Compound  Space group  Functional  Formation enthalpy [eV/atom]
BaO6SbTe  P312  r2SCAN meta-GGA  -1.75
Yb-Sn compound YbSn  P4/mmm  r2SCAN meta-GGA  -0.72
lithium thallium iron chloride (LiTlFe2Cl8)  C2/m  r²SCAN+U+rVV10  -1.23
Bi2VO5  Ama2  r²SCAN+U  -1.73
LiScP2O7  P21  r2SCAN meta-GGA  -2.85
Lu2Sc4Bi3Te3  C2/m  DFT (PBEsol)  -0.96
As4Ga3In2Sb  R3m  r2SCAN meta-GGA  -0.35
Ti-Mo-V compound TiMo2V  F-43m  r2SCAN meta-GGA  -0.06